Computed values

Task: estimate the HSE06 + spin-orbit coupling result for n-type carriers in zincblende magnesium selenide.
Answer: largest ratio of power factor to scattering time at 900 K with a thermopower of at least 100 μV/K in magnitude 9.6 ×10¹⁰ W/(m K² s)

Task: estimate the HSE06 + spin-orbit coupling result for holes in Sr3TeSe2 (Immm, orthorhombic).
Answer: largest ratio of power factor to scattering time at 300 K with a thermopower of at least 100 μV/K in magnitude 3.6 ×10¹⁰ W/(m K² s)

Q: What does HSE06 + spin-orbit coupling give for holes in Sr5OS4 (I4, tetragonal)?
A: The largest ratio of power factor to scattering time at 300 K with a thermopower of at least 100 μV/K in magnitude is 10 ×10¹⁰ W/(m K² s).

Task: estimate the HSE06 + spin-orbit coupling result for holes in MgInF5 (C2/c) (remark: The holes are so heavy that they may hop rather than move in bands, which the calculation assumes).
Answer: (S²σ/τ)_max at T = 300 K 13 ×10¹⁰ W/(m K² s), (S²σ/τ)_max at T = 600 K 16 ×10¹⁰ W/(m K² s) and (S²σ/τ)_max at T = 900 K 15 ×10¹⁰ W/(m K² s)

Q: What does HSE06 + spin-orbit coupling give for holes in MgHg2CdS4 (I-42m, tetragonal)?
A: The largest ratio of power factor to scattering time at 300 K with a thermopower of at least 100 μV/K in magnitude is 15 ×10¹⁰ W/(m K² s).

Q: What does r2SCAN + spin-orbit coupling give for holes in AgPS3 (C2/m, monoclinic)?
A: The (S²σ/τ)_max at T = 300 K is 17 ×10¹⁰ W/(m K² s), the (S²σ/τ)_max at T = 600 K is 32 ×10¹⁰ W/(m K² s) and the (S²σ/τ)_max at T = 900 K is 41 ×10¹⁰ W/(m K² s).

Task: estimate the HSE06 + spin-orbit coupling result for holes in Sr2BiV3O11 (P-1, triclinic) (remark: The holes are so heavy that they may hop rather than move in bands, which the calculation assumes).
Answer: (S²σ/τ)_max at T = 300 K 3.9 ×10¹⁰ W/(m K² s), (S²σ/τ)_max at T = 600 K 3.6 ×10¹⁰ W/(m K² s) and (S²σ/τ)_max at T = 900 K 3.2 ×10¹⁰ W/(m K² s)

Task: estimate the HSE06 + spin-orbit coupling result for electrons in In2AlSb3 (I-4m2).
Answer: (S²σ/τ)_max at T = 300 K 12 ×10¹⁰ W/(m K² s), (S²σ/τ)_max at T = 600 K 32 ×10¹⁰ W/(m K² s) and (S²σ/τ)_max at T = 900 K 60 ×10¹⁰ W/(m K² s)

Task: estimate the HSE06 + spin-orbit coupling result for holes in Rb2SrCr2O8 (R-3m, rhombohedral).
Answer: (S²σ/τ)_max at T = 300 K 11 ×10¹⁰ W/(m K² s), (S²σ/τ)_max at T = 600 K 19 ×10¹⁰ W/(m K² s) and (S²σ/τ)_max at T = 900 K 20 ×10¹⁰ W/(m K² s)

Task: estimate the HSE06 + spin-orbit coupling result for electrons in Ag3GeF7 (Cm).
Answer: (S²σ/τ)_max at T = 300 K 3.1 ×10¹⁰ W/(m K² s), (S²σ/τ)_max at T = 600 K 8.8 ×10¹⁰ W/(m K² s) and (S²σ/τ)_max at T = 900 K 16 ×10¹⁰ W/(m K² s)

Q: What does HSE06 + spin-orbit coupling give for holes in SnGe2F6 (C2/c, monoclinic)?
A: The (S²σ/τ)_max at T = 300 K is 13 ×10¹⁰ W/(m K² s), the (S²σ/τ)_max at T = 600 K is 22 ×10¹⁰ W/(m K² s) and the (S²σ/τ)_max at T = 900 K is 26 ×10¹⁰ W/(m K² s).

Task: estimate the r2SCAN + spin-orbit coupling result for holes in Ba2Sc2O5 (Pbam, orthorhombic) (remark: The holes are so heavy that they may hop rather than move in bands, which the calculation assumes).
Answer: (S²σ/τ)_max at T = 300 K 11 ×10¹⁰ W/(m K² s), (S²σ/τ)_max at T = 600 K 18 ×10¹⁰ W/(m K² s) and (S²σ/τ)_max at T = 900 K 21 ×10¹⁰ W/(m K² s)

Q: What does HSE06 + spin-orbit coupling give for holes in strontium nitride fluoride (Sr2NF) (Fd-3m, cubic) (remark: The holes are so heavy that they may hop rather than move in bands, which the calculation assumes)?
A: The (S²σ/τ)_max at T = 300 K is 9.7 ×10¹⁰ W/(m K² s), the (S²σ/τ)_max at T = 600 K is 13 ×10¹⁰ W/(m K² s) and the (S²σ/τ)_max at T = 900 K is 15 ×10¹⁰ W/(m K² s).

Task: estimate the r2SCAN + spin-orbit coupling result for electrons in Ag2HgSiTeSe3 (Cm) (remark: The undoped crystal's own electrons and holes change the coefficient by 10 μV/K or more up to 10¹⁸ per cm³ at 600 K and up to 10¹⁹ at 900 K, and the second set's often at heavier doping and lower temperature too. Those values hang on the gap, and on giving electrons and holes the same relaxation time. r2SCAN usually makes a gap too narrow. HSE06 gives these bands a gap of 0.81 eV).
Answer: (S²σ/τ)_max at T = 300 K 4.1 ×10¹⁰ W/(m K² s), (S²σ/τ)_max at T = 600 K 14 ×10¹⁰ W/(m K² s) and (S²σ/τ)_max at T = 900 K 26 ×10¹⁰ W/(m K² s)

Task: estimate the r2SCAN + spin-orbit coupling result for n-type carriers in Li2CeP2 (P-3m1, trigonal) (remark: The undoped crystal's own electrons and holes change the coefficient by 10 μV/K or more up to 10¹⁹ per cm³ at 600 K and up to 10²¹ at 900 K, and the second set's often at heavier doping and lower temperature too. Those values, of which some even have their sign reversed, hang on the gap, and on giving electrons and holes the same relaxation time. r2SCAN usually makes a gap too narrow. HSE06 gives these bands a gap of 1.36 eV; The electrons are so heavy that they may hop rather than move in bands, which the calculation assumes).
Answer: (S²σ/τ)_max at T = 300 K 4.0 ×10¹⁰ W/(m K² s), (S²σ/τ)_max at T = 600 K 6.1 ×10¹⁰ W/(m K² s) and (S²σ/τ)_max at T = 900 K 6.2 ×10¹⁰ W/(m K² s)

Q: What does HSE06 + spin-orbit coupling give for n-type carriers in Ge5TeSe4 (C2/m, monoclinic)?
A: The largest ratio of power factor to scattering time at 300 K with a thermopower of at least 100 μV/K in magnitude is 17 ×10¹⁰ W/(m K² s).

Q: What does r2SCAN + spin-orbit coupling give for holes in Ag2HgSiTe3Se (Cm, monoclinic) (remark: The undoped crystal's own electrons and holes change the coefficient by 10 μV/K or more up to 10¹⁸ per cm³ at 600 K and up to 10¹⁹ at 900 K, and the second set's often at heavier doping and lower temperature too. Those values, of which some even have their sign reversed, hang on the gap, and on giving electrons and holes the same relaxation time. r2SCAN usually makes a gap too narrow. HSE06 gives these bands a gap of 0.83 eV)?
A: The largest ratio of power factor to scattering time at 300 K with a thermopower of at least 100 μV/K in magnitude is 3.6 ×10¹⁰ W/(m K² s) and the largest ratio of power factor to scattering time at 600 K with a thermopower of at least 100 μV/K in magnitude is 22 ×10¹⁰ W/(m K² s).

Q: What does r2SCAN + spin-orbit coupling give for n-type carriers in Ag2CdGeTeSe3 (Cm, monoclinic) (remark: The undoped crystal's own electrons and holes change the coefficient by 10 μV/K or more up to 10¹⁸ per cm³ at 600 K and up to 10¹⁹ at 900 K, and the second set's often at heavier doping and lower temperature too. Those values hang on the gap, and on giving electrons and holes the same relaxation time. r2SCAN usually makes a gap too narrow. HSE06 gives these bands a gap of 0.65 eV)?
A: The largest ratio of power factor to scattering time at 600 K with a thermopower of at least 100 μV/K in magnitude is 2.5 ×10¹⁰ W/(m K² s) and the largest ratio of power factor to scattering time at 900 K with a thermopower of at least 100 μV/K in magnitude is 10 ×10¹⁰ W/(m K² s).

Q: What does r2SCAN + spin-orbit coupling give for electrons in Y2O2(CN2) (P-3m1)?
A: The largest ratio of power factor to scattering time at 300 K with a thermopower of at least 100 μV/K in magnitude is 4.1 ×10¹⁰ W/(m K² s) and the largest ratio of power factor to scattering time at 600 K with a thermopower of at least 100 μV/K in magnitude is 21 ×10¹⁰ W/(m K² s).

Task: estimate the HSE06 + spin-orbit coupling result for n-type carriers in Ba2ZnBiSb (Cmc2_1, orthorhombic).
Answer: (S²σ/τ)_max at T = 300 K 3.0 ×10¹⁰ W/(m K² s), (S²σ/τ)_max at T = 600 K 9.5 ×10¹⁰ W/(m K² s) and (S²σ/τ)_max at T = 900 K 17 ×10¹⁰ W/(m K² s)

Q: What does r2SCAN + spin-orbit coupling give for n-type carriers in copper germanium sulfide (Cu2GeS3) (Imm2, orthorhombic) (remark: The undoped crystal's own electrons and holes change the coefficient by 10 μV/K or more up to 10¹⁹ per cm³ at 300 K, up to 10²⁰ at 600 K and up to 10²⁰ at 900 K, and the second set's often at heavier doping and lower temperature too. Those values hang on the overlap, and on giving electrons and holes the same relaxation time. r2SCAN can close a real gap. HSE06 gives these bands a gap of 0.65 eV)?
A: The (S²σ/τ)_max at T = 300 K is 8.2 ×10¹⁰ W/(m K² s), the (S²σ/τ)_max at T = 600 K is 23 ×10¹⁰ W/(m K² s) and the (S²σ/τ)_max at T = 900 K is 34 ×10¹⁰ W/(m K² s).

Q: What does HSE06 + spin-orbit coupling give for holes in Sr2SiSe2S2 (P2_1/m, monoclinic)?
A: The (S²σ/τ)_max at T = 300 K is 20 ×10¹⁰ W/(m K² s), the (S²σ/τ)_max at T = 600 K is 40 ×10¹⁰ W/(m K² s) and the (S²σ/τ)_max at T = 900 K is 55 ×10¹⁰ W/(m K² s).

Task: estimate the HSE06 + spin-orbit coupling result for n-type carriers in lanthanum indate (LaInO3) (Imma, orthorhombic).
Answer: (S²σ/τ)_max at T = 300 K 2.8 ×10¹⁰ W/(m K² s), (S²σ/τ)_max at T = 600 K 7.7 ×10¹⁰ W/(m K² s) and (S²σ/τ)_max at T = 900 K 14 ×10¹⁰ W/(m K² s)

Task: estimate the r2SCAN + spin-orbit coupling result for n-type carriers in Bi2Ge3Te6 (R3m, rhombohedral) (remark: The undoped crystal's own electrons and holes change the coefficient by 10 μV/K or more up to 10²⁰ per cm³ at 300 K, up to 10²⁰ at 600 K and up to 10²¹ at 900 K, and the second set's often at heavier doping and lower temperature too. Those values hang on the overlap, and on giving electrons and holes the same relaxation time. r2SCAN can close a real gap. HSE06 gives these bands no gap).
Answer: (S²σ/τ)_max at T = 300 K 16 ×10¹⁰ W/(m K² s)

Q: What does HSE06 + spin-orbit coupling give for holes in Cd2ZnSe3 (Imm2, orthorhombic)?
A: The largest ratio of power factor to scattering time at 600 K with a thermopower of at least 100 μV/K in magnitude is 23 ×10¹⁰ W/(m K² s).

Task: estimate the r2SCAN + spin-orbit coupling result for holes in Ta2Rh2InSb (I-42d, tetragonal) (remark: The undoped crystal's own electrons and holes change the coefficient by 10 μV/K or more up to 10¹⁹ per cm³ at 900 K, and the second set's often at heavier doping and lower temperature too. Those values hang on the gap, and on giving electrons and holes the same relaxation time. HSE06 gives these bands a gap of 1.21 eV).
Answer: (S²σ/τ)_max at T = 300 K 7.2 ×10¹⁰ W/(m K² s), (S²σ/τ)_max at T = 600 K 20 ×10¹⁰ W/(m K² s) and (S²σ/τ)_max at T = 900 K 35 ×10¹⁰ W/(m K² s)

Q: What does r2SCAN + spin-orbit coupling give for holes in spinel zirconium(IV) nitride (remark: The undoped crystal's own electrons and holes change the coefficient by 10 μV/K or more up to 10¹⁸ per cm³ at 900 K, and the second set's often at heavier doping and lower temperature too. Those values hang on the gap, and on giving electrons and holes the same relaxation time. r2SCAN usually makes a gap too narrow. HSE06 gives these bands a gap of 1.59 eV)?
A: The (S²σ/τ)_max at T = 300 K is 26 ×10¹⁰ W/(m K² s), the (S²σ/τ)_max at T = 600 K is 75 ×10¹⁰ W/(m K² s) and the (S²σ/τ)_max at T = 900 K is 100 ×10¹⁰ W/(m K² s).

Q: What does r2SCAN + spin-orbit coupling give for n-type carriers in Y3CuGeSe7 (P6_3, hexagonal)?
A: The (S²σ/τ)_max at T = 300 K is 6.0 ×10¹⁰ W/(m K² s), the (S²σ/τ)_max at T = 600 K is 15 ×10¹⁰ W/(m K² s) and the (S²σ/τ)_max at T = 900 K is 22 ×10¹⁰ W/(m K² s).

Q: What does HSE06 + spin-orbit coupling give for holes in lithium titanyl phosphate (LiTiO(PO4)) (Pnma, orthorhombic)?
A: The (S²σ/τ)_max at T = 300 K is 13 ×10¹⁰ W/(m K² s), the (S²σ/τ)_max at T = 600 K is 21 ×10¹⁰ W/(m K² s) and the (S²σ/τ)_max at T = 900 K is 24 ×10¹⁰ W/(m K² s).

Task: estimate the HSE06 + spin-orbit coupling result for n-type carriers in BaZnOTe (P6_3mc, hexagonal).
Answer: (S²σ/τ)_max at T = 300 K 12 ×10¹⁰ W/(m K² s), (S²σ/τ)_max at T = 600 K 40 ×10¹⁰ W/(m K² s) and (S²σ/τ)_max at T = 900 K 74 ×10¹⁰ W/(m K² s)

Q: What does HSE06 + spin-orbit coupling give for holes in cesium telluride (Cs2Te) (Pnma, orthorhombic)?
A: The (S²σ/τ)_max at T = 300 K is 5.4 ×10¹⁰ W/(m K² s), the (S²σ/τ)_max at T = 600 K is 7.9 ×10¹⁰ W/(m K² s) and the (S²σ/τ)_max at T = 900 K is 8.8 ×10¹⁰ W/(m K² s).

Task: estimate the r2SCAN + spin-orbit coupling result for n-type carriers in Ge4TeSe3 (Pmn2_1, orthorhombic) (remark: The undoped crystal's own electrons and holes change the coefficient by 10 μV/K or more up to 10¹⁸ per cm³ at 600 K and up to 10¹⁹ at 900 K, and the second set's often at heavier doping and lower temperature too. Those values, of which some even have their sign reversed, hang on the gap, and on giving electrons and holes the same relaxation time. r2SCAN usually makes a gap too narrow. HSE06 gives these bands a gap of 0.81 eV).
Answer: largest ratio of power factor to scattering time at 300 K with a thermopower of at least 100 μV/K in magnitude 10 ×10¹⁰ W/(m K² s)